DFT results

When strontium manganese tantalum oxide (Sr2MnTaO6) (space group P21/c) is calculated with r2SCAN+U shifted to the HSE06 gap, the refractive index at long wavelengths is 2.07, the electronic permittivity is 4.28, the refractive index at 589 nm is 2.13, the birefringence at long wavelengths is 0.125, the birefringence at 589 nm is 0.159 and the onset of direct absorption at 1 per μm is 2.91 eV. We ran HSE06 on the tetragonal cadmium germanium arsenide (100)/tetragonal AlInAs2 (001) [zincblende (100)] interface, fit 4 (remark: not checked against measurements) and found that its valence offset (film less substrate) is 0.22 eV and its conduction offset (film less substrate) is -0.74 eV. We ran r2SCAN + SOC on n-type carriers in scandium tin telluride (Sc2SnTe4) (space group C2/m) (remark: The undoped crystal's own electrons and holes change the coefficient by 10 μV/K or more up to 10¹⁹ per cm³ at 300 K, up to 10²⁰ at 600 K and up to 10²⁰ at 900 K, and the second set's often at heavier doping and lower temperature too. Those values hang on the gap, and on giving electrons and holes the same relaxation time. r2SCAN usually makes a gap too narrow. HSE06 gives these bands a gap of 0.27 eV) and found that its Seebeck coefficient at 600 K (doping 1e+18 per cm³) is -65 μV/K, its Seebeck coefficient at 600 K (doping 1e+19 per cm³) is -93 μV/K, its Seebeck coefficient at 600 K (doping 1e+20 per cm³) is -179 μV/K and its Seebeck coefficient at 600 K (doping 1e+21 per cm³) is -73 μV/K. We ran BEEF-vdW on WHfTeS3 (space group Cm) and found that its volume is 24 Å³ per atom. When the Zr-Pt-Ga compound ZrPt2Ga (space group P63/mmc) is calculated with WC, the density of states within about 0.4 eV of the Fermi level is 0.434 states/eV per atom. When the Ru-Rh-Pd compound RuRh2Pd (space group P4/mmm) is calculated with PBEsol, the elastic constant C13 is 193.1 GPa, the elastic constant C33 is 416.1 GPa, the elastic constant C44 is 161.7 GPa, the Drude plasma energy (mean over directions) is 7.372 eV, the Drude plasma energy (in the basal plane) is 7.844 eV and the Drude plasma energy (along c) is 6.324 eV. We ran r2SCAN+U on FeCrTeO6 (space group P42nm) (at 300 K) and found that its frequency below which heat is carried (50%) is 86 cm-1 and its frequency below which heat is carried (90%) is 180 cm-1. When scandium copper antimonide (Sc2CuSb) (space group Amm2) is calculated with r2SCAN, the reflectance (450 nm) is 44 %, the reflectance (550 nm) is 44 %, the reflectance (633 nm) is 40 % and the reflectance (650 nm) is 40 %.